With r²SCAN+U, we obtain for TlFeSbF6 [P1] a volume of the conventional unit cell of 153.5 Å³ and a number of atoms in the cell of 9.
With DFT (r2SCAN), we obtain for monoclinic Al11RuY [#12] a volume of the conventional unit cell of 431.1 Å³, a number of formula units Z of 2 and a volume per atom of 16.58 Å³.